1. silver orthovanadate (C2/c): r²SCAN shifted to the HSE06 gap long-wavelength refractive index 2.35, high-frequency relative permittivity 5.51, n(589 nm) 2.52, birefringence in the long-wavelength limit 0.086, Δn at 589 nm 0.137, threshold energy for direct absorption of 1 per micrometer 2.64 eV
2. CsSF5 (P21/m): r²SCAN shifted to the HSE06 gap long-wavelength refractive index 1.50, high-frequency relative permittivity 2.24, n(589 nm) 1.51, birefringence in the long-wavelength limit 0.109, Δn at 589 nm 0.115, constringence 60
3. C24H20N6O2 (P-1): r²SCAN+rVV10 shifted to the HSE06 gap long-wavelength refractive index 1.85, high-frequency relative permittivity 3.43, n(589 nm) 1.92, birefringence in the long-wavelength limit 0.432, Δn at 589 nm 0.494, constringence 16
4. F9 Fr3 Hg2 Pb1 (P-3m1): r²SCAN shifted to the HSE06 gap long-wavelength refractive index 1.74, high-frequency relative permittivity 3.03, n(589 nm) 1.78, birefringence in the long-wavelength limit 0.007, Δn at 589 nm 0.010, constringence 23
5. C15H18ClF2NO (C2): r²SCAN+rVV10 shifted to the HSE06 gap long-wavelength refractive index 1.69, high-frequency relative permittivity 2.86, n(589 nm) 1.72, birefringence in the long-wavelength limit 0.091, Δn at 589 nm 0.102, constringence 37
6. Pa1 Pm2 Rb2 S6 (C2/m): r²SCAN+rVV10 shifted to the HSE06 gap long-wavelength refractive index 2.12, high-frequency relative permittivity 4.48, n(589 nm) 2.40, birefringence in the long-wavelength limit 0.192, Δn at 589 nm 0.619, threshold energy for direct absorption of 1 per micrometer 1.94 eV
7. NaBaNiH3 (P63/mmc): r²SCAN shifted to the HSE06 gap long-wavelength refractive index 2.50, high-frequency relative permittivity 6.27, n(589 nm) 2.96, birefringence in the long-wavelength limit 0.571, Δn at 589 nm 1.005, threshold energy for direct absorption of 1 per micrometer 2.49 eV
8. Ir1 O6 Po1 Rb1 (P312): r²SCAN shifted to the HSE06 gap long-wavelength refractive index 3.39, high-frequency relative permittivity 11.5, n(589 nm) 2.02, birefringence in the long-wavelength limit 1.764, Δn at 589 nm 0.714, threshold energy for direct absorption of 1 per micrometer 0.91 eV
9. C18H22CuN4O8 (P-1): r²SCAN+rVV10 shifted to the HSE06 gap long-wavelength refractive index 1.73, high-frequency relative permittivity 2.99, n(589 nm) 1.76, birefringence in the long-wavelength limit 0.344, Δn at 589 nm 0.378, constringence 28
10. CsScSn2F8 (P-1): r²SCAN shifted to the HSE06 gap long-wavelength refractive index 1.66, high-frequency relative permittivity 2.75, n(589 nm) 1.70, birefringence in the long-wavelength limit 0.175, Δn at 589 nm 0.225, constringence 21
11. Ca2 Mg1 O6 Pu1 (P21/c): r²SCAN shifted to the HSE06 gap long-wavelength refractive index 2.04, high-frequency relative permittivity 4.16, n(589 nm) 2.11, birefringence in the long-wavelength limit 0.042, Δn at 589 nm 0.057, threshold energy for direct absorption of 1 per micrometer 2.67 eV
12. Ac2 Cd1 O8 Os1 (P-1): r²SCAN shifted to the HSE06 gap long-wavelength refractive index 2.72, high-frequency relative permittivity 7.42, n(589 nm) 3.63, birefringence in the long-wavelength limit 0.232, Δn at 589 nm 0.860, threshold energy for direct absorption of 1 per micrometer 1.93 eV
13. Co1 K2 O6 Pt2 (C2/m): r²SCAN+U shifted to the HSE06 gap long-wavelength refractive index 2.16, high-frequency relative permittivity 4.67, n(589 nm) 2.25, birefringence in the long-wavelength limit 0.310, Δn at 589 nm 0.367, constringence 16
14. F1 K2 O1 Rb1 (P21/m): r²SCAN shifted to the HSE06 gap long-wavelength refractive index 1.60, high-frequency relative permittivity 2.55, n(589 nm) 1.65, birefringence in the long-wavelength limit 0.054, Δn at 589 nm 0.075, threshold energy for direct absorption of 1 per micrometer 2.94 eV
15. copper(III) fluoride (P6322): r²SCAN shifted to the HSE06 gap long-wavelength refractive index 2.04, high-frequency relative permittivity 4.16, n(589 nm) 2.18, birefringence in the long-wavelength limit 0.068, Δn at 589 nm 0.089, constringence 9.4
16. ScHfV2O6 (P1): r²SCAN+U shifted to the HSE06 gap long-wavelength refractive index 2.33, high-frequency relative permittivity 5.43, n(589 nm) 1.82, birefringence in the long-wavelength limit 0.299, Δn at 589 nm 0.175, threshold energy for direct absorption of 1 per micrometer 1.78 eV
17. Cr1 Ni1 O3 (P-1): r²SCAN+U shifted to the HSE06 gap long-wavelength refractive index 2.62, high-frequency relative permittivity 6.84, n(589 nm) 3.63, birefringence in the long-wavelength limit 0.493, Δn at 589 nm 1.994, threshold energy for direct absorption of 1 per micrometer 2.08 eV
18. Bi3 Rb3 S8 Zr1 (R-3m): r²SCAN shifted to the HSE06 gap + spin-orbit coupling long-wavelength refractive index 2.72, high-frequency relative permittivity 7.41, n(589 nm) 3.28, birefringence in the long-wavelength limit 0.425, Δn at 589 nm 0.874, threshold energy for direct absorption of 1 per micrometer 2.31 eV
19. Ir1 Te4 W1 (Cm): r²SCAN+rVV10 shifted to the HSE06 gap long-wavelength refractive index 4.02, high-frequency relative permittivity 16.2, n(589 nm) 4.07, birefringence in the long-wavelength limit 0.705, Δn at 589 nm 0.964, threshold energy for direct absorption of 1 per micrometer 0.84 eV
20. C18H24N2O4 (P-1): r²SCAN+rVV10 shifted to the HSE06 gap long-wavelength refractive index 1.66, high-frequency relative permittivity 2.77, n(589 nm) 1.69, birefringence in the long-wavelength limit 0.270, Δn at 589 nm 0.292, constringence 38
21. Cl7 Cs3 Hg2 (I4/mmm): r²SCAN+rVV10 shifted to the HSE06 gap long-wavelength refractive index 1.87, high-frequency relative permittivity 3.49, n(589 nm) 1.95, birefringence in the long-wavelength limit 0.003, Δn at 589 nm 0.011, threshold energy for direct absorption of 1 per micrometer 2.89 eV
22. C-type indium metaphosphate (Cc): r²SCAN shifted to the HSE06 gap long-wavelength refractive index 1.58, high-frequency relative permittivity 2.50, n(589 nm) 1.59, birefringence in the long-wavelength limit 0.012, Δn at 589 nm 0.013, constringence 78
23. Ce2 K2 Mg1 Se6 (C2/m): r²SCAN+rVV10 shifted to the HSE06 gap long-wavelength refractive index 2.42, high-frequency relative permittivity 5.87, n(589 nm) 2.97, birefringence in the long-wavelength limit 0.318, Δn at 589 nm 0.756, threshold energy for direct absorption of 1 per micrometer 2.18 eV
24. rhenium(VII) oxide (P212121): r²SCAN+rVV10 shifted to the HSE06 gap long-wavelength refractive index 2.19, high-frequency relative permittivity 4.78, n(589 nm) 2.27, birefringence in the long-wavelength limit 0.095, Δn at 589 nm 0.109, constringence 20